PmPo [Fm-3m, no. 225] by r2SCAN → unit-cell volume 270.4 Å³, number of atoms in the cell 8
Ni3Se4S2 [Pnnm, no. 58] by r2SCAN → conventional cell volume 318.6 Å³, number of atoms in the cell 18
InBi [F-43m] by PBE → unit cell volume (Z = 4) 322.4 Å³
BeTe [F-43m, no. 216] by PBEsol → unit cell volume 176.3 Å³, number of formula units Z 4
Ba2ScTaO6 [P4/mmm, no. 123] by SOGGA → conventional cell volume (Z = 1) 137.4 Å³
AlB2-type WB2 by optB86b-vdW → unit cell volume 26.51 Å³, number of atoms in the cell 3
HfTa2Fe3 [P4/mmm, no. 123] by mBEEF → cell volume 86.13 Å³, number of formula units Z 1
SiO2 [I4_1/amd, no. 141] by r2SCAN → unit cell volume 102.6 Å³, number of atoms in the cell 12
ClO2F [P2_12_12_1, no. 19] by r2SCAN+D4 → unit cell volume 247.5 Å³, number of atoms in the cell 16
Y2RhAuC [P4/mmm, no. 123] by r2SCAN → unit-cell volume (Z = 1) 95.70 Å³
Ca5Bi3F [I4/mcm, no. 140] by r2SCAN+rVV10 → volume of the unit cell 1031 Å³, number of formula units Z 4, volume per atom 28.64 Å³
YIrSi3 [I4mm] by rev-vdW-DF2 → conventional cell volume (Z = 2) 172.1 Å³, volume per atom 17.21 Å³
tetragonal Ta5Si3 by AM05 → conventional cell volume 497.6 Å³, number of atoms in the cell 32, volume per atom 15.55 Å³
NiAlGe [F-43m, no. 216] by PBEsol → conventional cell volume (12 atoms) 174.1 Å³
HfZrV2Te8 [P2/m, no. 10] by PBE+D3(BJ) → conventional cell volume 311.6 Å³, number of atoms in the cell 12
AlIn5N6 [P31m, no. 157] by PBE → volume of the conventional unit cell 179.2 Å³, number of atoms in the cell 12